First-principles data

DFT (r2SCAN) predicts that PrPdIn in P-62m has an ωp of 3.47 eV, a root-mean-square Fermi velocity of 3.32 ×10⁵ m/s, a ρλ of 16.9 ×10⁻¹⁶ Ω m², a ħω_p,min of 2.98 eV, a largest principal plasma frequency of 4.28 eV and a ρλ along the most favorable axis of 10.7 ×10⁻¹⁶ Ω m².
DFT (r2SCAN) predicts that Ca2MgPd3Ge4 in P-4m2 has an ωp of 5.15 eV, a root-mean-square Fermi velocity of 6.62 ×10⁵ m/s, a ρλ of 12.7 ×10⁻¹⁶ Ω m², a ħω_p,min of 4.16 eV, a largest principal plasma frequency of 5.57 eV and a ρλ along the most favorable axis of 10.8 ×10⁻¹⁶ Ω m².
DFT (r2SCAN) gives Tc5Si3 in I4/mcm an ωp of 2.92 eV, a root-mean-square Fermi velocity of 2.32 ×10⁵ m/s, a ρλ of 14.5 ×10⁻¹⁶ Ω m², a ħω_p,min of 2.47 eV, a largest principal plasma frequency of 3.67 eV and a ρλ along the most favorable axis of 10.3 ×10⁻¹⁶ Ω m².
DFT (r2SCAN) gives SrCaAu10 in Pmmm an ωp of 5.91 eV, a root-mean-square Fermi velocity of 9.81 ×10⁵ m/s, a ρλ of 14.4 ×10⁻¹⁶ Ω m², a ħω_p,min of 4.76 eV, a largest principal plasma frequency of 7.63 eV and a ρλ along the most favorable axis of 9.22 ×10⁻¹⁶ Ω m².
DFT (r2SCAN) gives BaAg3In3 in Pmmn an ωp of 4.25 eV, a root-mean-square Fermi velocity of 6.88 ×10⁵ m/s, a ρλ of 19.9 ×10⁻¹⁶ Ω m², a ħω_p,min of 3.47 eV, a largest principal plasma frequency of 4.99 eV and a ρλ along the most favorable axis of 14.1 ×10⁻¹⁶ Ω m².
DFT (r2SCAN) gives Y3Au2In3 in P-62m an ωp of 4.10 eV, a root-mean-square Fermi velocity of 5.89 ×10⁵ m/s, a ρλ of 17.7 ×10⁻¹⁶ Ω m², a ħω_p,min of 3.10 eV, a largest principal plasma frequency of 5.60 eV and a ρλ along the most favorable axis of 10.1 ×10⁻¹⁶ Ω m².
DFT (r2SCAN) predicts that ordered Sr1.5Ca3.5Pt2 in C2/m has an ωp of 1.93 eV, a root-mean-square Fermi velocity of 2.61 ×10⁵ m/s, a ρλ of 37.7 ×10⁻¹⁶ Ω m², a ħω_p,min of 1.70 eV, a largest principal plasma frequency of 2.05 eV and a ρλ along the most favorable axis of 33.7 ×10⁻¹⁶ Ω m².
DFT (r2SCAN) gives Zr5ZnSb3 in P6_3/mcm an ωp of 2.46 eV, a root-mean-square Fermi velocity of 3.40 ×10⁵ m/s, a ρλ of 30.1 ×10⁻¹⁶ Ω m², a ħω_p,min of 2.43 eV, a largest principal plasma frequency of 2.52 eV and a ρλ along the most favorable axis of 29.9 ×10⁻¹⁶ Ω m².
r2SCAN+rVV10 predicts that BaSnP in P4/nmm has an ωp of 3.77 eV, a root-mean-square Fermi velocity of 7.12 ×10⁵ m/s, a ρλ of 28.3 ×10⁻¹⁶ Ω m², a ħω_p,min of 1.88 eV, a largest principal plasma frequency of 4.42 eV and a ρλ along the most favorable axis of 21.7 ×10⁻¹⁶ Ω m².
DFT (r2SCAN) predicts that LaNiIrAl5 in Imm2 has an ωp of 4.47 eV, a root-mean-square Fermi velocity of 6.49 ×10⁵ m/s, a ρλ of 17.3 ×10⁻¹⁶ Ω m², a ħω_p,min of 3.70 eV, a largest principal plasma frequency of 5.12 eV and a ρλ along the most favorable axis of 13.2 ×10⁻¹⁶ Ω m².
DFT (r2SCAN) predicts that Sr3Pd2Ge4 in C2/m has an ωp of 3.63 eV, a root-mean-square Fermi velocity of 5.89 ×10⁵ m/s, a ρλ of 24.2 ×10⁻¹⁶ Ω m², a ħω_p,min of 1.14 eV, a largest principal plasma frequency of 4.91 eV and a ρλ along the most favorable axis of 13.4 ×10⁻¹⁶ Ω m².
DFT (r2SCAN) predicts that Zr2RuAg in P4/mmm has an ωp of 4.49 eV, a root-mean-square Fermi velocity of 4.16 ×10⁵ m/s, a ρλ of 10.7 ×10⁻¹⁶ Ω m², a ħω_p,min of 3.64 eV, a largest principal plasma frequency of 4.86 eV and a ρλ along the most favorable axis of 9.32 ×10⁻¹⁶ Ω m².